Computed values

formula; space group; case; functional; remark; result
AlO3Sc perovskite; Pnma; electron carriers; r²SCAN with spin–orbit coupling; -; "S at carrier concentration 1e+18 cm⁻³ and T = 600 K -799 μV K⁻¹; S at carrier concentration 1e+19 cm⁻³ and T = 600 K -600 μV K⁻¹; S at carrier concentration 1e+20 cm⁻³ and T = 600 K -402 μV K⁻¹; S at carrier concentration 1e+21 cm⁻³ and T = 600 K -207 μV K⁻¹"
ordered Ga0.875Al0.125As; F-43m; electron carriers; HSE06 with spin–orbit coupling; -; "S at carrier concentration 1e+18 cm⁻³ and T = 600 K -281 μV K⁻¹; S at carrier concentration 1e+19 cm⁻³ and T = 600 K -149 μV K⁻¹; S at carrier concentration 1e+20 cm⁻³ and T = 600 K -122 μV K⁻¹"
Lu3O6Sc; R-3; electron carriers; HSE06 with spin–orbit coupling; -; "S at carrier concentration 1e+18 cm⁻³ and T = 600 K -481 μV K⁻¹; S at carrier concentration 1e+19 cm⁻³ and T = 600 K -286 μV K⁻¹; S at carrier concentration 1e+20 cm⁻³ and T = 600 K -116 μV K⁻¹"
C5H12CuIN2S; P-1; electron carriers; r²SCAN with spin–orbit coupling; -; "S at carrier concentration 1e+18 cm⁻³ and T = 600 K -717 μV K⁻¹; S at carrier concentration 1e+19 cm⁻³ and T = 600 K -519 μV K⁻¹; S at carrier concentration 1e+20 cm⁻³ and T = 600 K -321 μV K⁻¹; S at carrier concentration 1e+21 cm⁻³ and T = 600 K -130 μV K⁻¹"
FOY; P2_1/c; holes in the valence band; HSE06 with spin–orbit coupling; -; "S at carrier concentration 1e+18 cm⁻³ and T = 600 K 831 μV K⁻¹; S at carrier concentration 1e+19 cm⁻³ and T = 600 K 633 μV K⁻¹; S at carrier concentration 1e+20 cm⁻³ and T = 600 K 434 μV K⁻¹; S at carrier concentration 1e+21 cm⁻³ and T = 600 K 236 μV K⁻¹"
BaO6PdSe2; C2/c; holes in the valence band; r²SCAN with spin–orbit coupling; -; "S at carrier concentration 1e+18 cm⁻³ and T = 600 K 681 μV K⁻¹; S at carrier concentration 1e+19 cm⁻³ and T = 600 K 483 μV K⁻¹; S at carrier concentration 1e+20 cm⁻³ and T = 600 K 288 μV K⁻¹; S at carrier concentration 1e+21 cm⁻³ and T = 600 K 112 μV K⁻¹"
Cl4OW; I4; holes in the valence band; r²SCAN with spin–orbit coupling; The holes are so heavy that they may hop rather than move in bands, which the calculation assumes; "S at carrier concentration 1e+18 cm⁻³ and T = 600 K 843 μV K⁻¹; S at carrier concentration 1e+19 cm⁻³ and T = 600 K 644 μV K⁻¹; S at carrier concentration 1e+20 cm⁻³ and T = 600 K 446 μV K⁻¹; S at carrier concentration 1e+21 cm⁻³ and T = 600 K 246 μV K⁻¹"
ordered CdTe0.5Se0.5; I-42d; electron carriers; r²SCAN with spin–orbit coupling; -; "S at carrier concentration 1e+18 cm⁻³ and T = 600 K -286 μV K⁻¹; S at carrier concentration 1e+19 cm⁻³ and T = 600 K -120 μV K⁻¹"
BaC2O6Sr; C2/c; holes in the valence band; r²SCAN with spin–orbit coupling; -; "S at carrier concentration 1e+18 cm⁻³ and T = 600 K 742 μV K⁻¹; S at carrier concentration 1e+19 cm⁻³ and T = 600 K 544 μV K⁻¹; S at carrier concentration 1e+20 cm⁻³ and T = 600 K 346 μV K⁻¹; S at carrier concentration 1e+21 cm⁻³ and T = 600 K 149 μV K⁻¹"
C24H20BRb; I-42m; holes in the valence band; HSE06 with spin–orbit coupling; The holes are so heavy that they may hop rather than move in bands, which the calculation assumes; "S at carrier concentration 1e+18 cm⁻³ and T = 600 K 807 μV K⁻¹; S at carrier concentration 1e+19 cm⁻³ and T = 600 K 608 μV K⁻¹; S at carrier concentration 1e+20 cm⁻³ and T = 600 K 409 μV K⁻¹; S at carrier concentration 1e+21 cm⁻³ and T = 600 K 204 μV K⁻¹"
InAl4Sb5; Imm2; electrons; r²SCAN with spin–orbit coupling; -; "S at carrier concentration 1e+18 cm⁻³ and T = 600 K -633 μV K⁻¹; S at carrier concentration 1e+19 cm⁻³ and T = 600 K -436 μV K⁻¹; S at carrier concentration 1e+20 cm⁻³ and T = 600 K -250 μV K⁻¹; S at carrier concentration 1e+21 cm⁻³ and T = 600 K -97 μV K⁻¹"
NaBC6H3F5; P2_1; electron carriers; HSE06 with spin–orbit coupling; -; "S at carrier concentration 1e+18 cm⁻³ and T = 600 K -532 μV K⁻¹; S at carrier concentration 1e+19 cm⁻³ and T = 600 K -336 μV K⁻¹; S at carrier concentration 1e+20 cm⁻³ and T = 600 K -152 μV K⁻¹"
cubic F2Hg; -; holes in the valence band; r²SCAN with spin–orbit coupling; The undoped crystal's own electrons and holes change the coefficient by 10 μV/K or more up to 10¹⁸ per cm³ at 900 K, and the second set's often at heavier doping and lower temperature too. Those values hang on the gap, and on giving electrons and holes the same relaxation time. r2SCAN usually makes a gap too narrow. HSE06 gives these bands a gap of 2.48 eV; "S at carrier concentration 1e+18 cm⁻³ and T = 600 K 757 μV K⁻¹; S at carrier concentration 1e+19 cm⁻³ and T = 600 K 559 μV K⁻¹; S at carrier concentration 1e+20 cm⁻³ and T = 600 K 365 μV K⁻¹; S at carrier concentration 1e+21 cm⁻³ and T = 600 K 202 μV K⁻¹"
Zr2TiNi3PdAs4; Pm; electrons; HSE06 with spin–orbit coupling; -; "S at carrier concentration 1e+18 cm⁻³ and T = 600 K -6 μV K⁻¹; S at carrier concentration 1e+19 cm⁻³ and T = 600 K -7 μV K⁻¹; S at carrier concentration 1e+20 cm⁻³ and T = 600 K -15 μV K⁻¹; S at carrier concentration 1e+21 cm⁻³ and T = 600 K -63 μV K⁻¹"
nadorite (ClO2PbSb); -; electron carriers; r²SCAN with spin–orbit coupling; -; "S at carrier concentration 1e+18 cm⁻³ and T = 600 K -456 μV K⁻¹; S at carrier concentration 1e+19 cm⁻³ and T = 600 K -262 μV K⁻¹; S at carrier concentration 1e+20 cm⁻³ and T = 600 K -101 μV K⁻¹"
IrO6Sr2Ta; C2/m; holes in the valence band; r²SCAN with spin–orbit coupling; -; "S at carrier concentration 1e+18 cm⁻³ and T = 600 K 809 μV K⁻¹; S at carrier concentration 1e+19 cm⁻³ and T = 600 K 611 μV K⁻¹; S at carrier concentration 1e+20 cm⁻³ and T = 600 K 413 μV K⁻¹; S at carrier concentration 1e+21 cm⁻³ and T = 600 K 217 μV K⁻¹"
BaInAsO; Pmc21; holes; HSE06 with spin–orbit coupling; -; "S at carrier concentration 1e+18 cm⁻³ and T = 600 K 593 μV K⁻¹; S at carrier concentration 1e+19 cm⁻³ and T = 600 K 395 μV K⁻¹; S at carrier concentration 1e+20 cm⁻³ and T = 600 K 206 μV K⁻¹; S at carrier concentration 1e+21 cm⁻³ and T = 600 K 58 μV K⁻¹"
olivine-type Ca2S4Sn; -; holes in the valence band; r²SCAN with spin–orbit coupling; -; "S at carrier concentration 1e+18 cm⁻³ and T = 600 K 678 μV K⁻¹; S at carrier concentration 1e+19 cm⁻³ and T = 600 K 480 μV K⁻¹; S at carrier concentration 1e+20 cm⁻³ and T = 600 K 288 μV K⁻¹; S at carrier concentration 1e+21 cm⁻³ and T = 600 K 119 μV K⁻¹"
AlMgO5P; P2_1/c; holes in the valence band; r²SCAN with spin–orbit coupling; The holes are so heavy that they may hop rather than move in bands, which the calculation assumes; "S at carrier concentration 1e+18 cm⁻³ and T = 600 K 801 μV K⁻¹; S at carrier concentration 1e+19 cm⁻³ and T = 600 K 602 μV K⁻¹; S at carrier concentration 1e+20 cm⁻³ and T = 600 K 404 μV K⁻¹; S at carrier concentration 1e+21 cm⁻³ and T = 600 K 207 μV K⁻¹"
Ca2MgSbN; P4/mmm; holes; HSE06 with spin–orbit coupling; -; "S at carrier concentration 1e+18 cm⁻³ and T = 600 K 34 μV K⁻¹; S at carrier concentration 1e+19 cm⁻³ and T = 600 K 113 μV K⁻¹; S at carrier concentration 1e+20 cm⁻³ and T = 600 K 87 μV K⁻¹"
ordered InSe0.5S0.5; P3m1; holes in the valence band; HSE06 with spin–orbit coupling; -; "S at carrier concentration 1e+18 cm⁻³ and T = 600 K 582 μV K⁻¹; S at carrier concentration 1e+19 cm⁻³ and T = 600 K 384 μV K⁻¹; S at carrier concentration 1e+20 cm⁻³ and T = 600 K 198 μV K⁻¹; S at carrier concentration 1e+21 cm⁻³ and T = 600 K 62 μV K⁻¹"
CuGaGeS4; I-4; electron carriers; HSE06 with spin–orbit coupling; -; "S at carrier concentration 1e+18 cm⁻³ and T = 600 K -560 μV K⁻¹; S at carrier concentration 1e+19 cm⁻³ and T = 600 K -365 μV K⁻¹; S at carrier concentration 1e+20 cm⁻³ and T = 600 K -191 μV K⁻¹; S at carrier concentration 1e+21 cm⁻³ and T = 600 K -84 μV K⁻¹"
LaAgO2; P63/mmc; electrons; HSE06 with spin–orbit coupling; -; "S at carrier concentration 1e+18 cm⁻³ and T = 600 K -675 μV K⁻¹; S at carrier concentration 1e+19 cm⁻³ and T = 600 K -477 μV K⁻¹; S at carrier concentration 1e+20 cm⁻³ and T = 600 K -282 μV K⁻¹; S at carrier concentration 1e+21 cm⁻³ and T = 600 K -110 μV K⁻¹"
LaNaO4Ti; P4/nmm; holes in the valence band; HSE06 with spin–orbit coupling; The holes are so heavy that they may hop rather than move in bands, which the calculation assumes; "S at carrier concentration 1e+18 cm⁻³ and T = 600 K 857 μV K⁻¹; S at carrier concentration 1e+19 cm⁻³ and T = 600 K 659 μV K⁻¹; S at carrier concentration 1e+20 cm⁻³ and T = 600 K 460 μV K⁻¹; S at carrier concentration 1e+21 cm⁻³ and T = 600 K 261 μV K⁻¹"